film of tetragonal MnAl(201) on cubic CsPbF3(110)
functional: r2SCAN+rVV10
remark: this method failed a lab check: work of separation
work of separation: 0.84 J m-2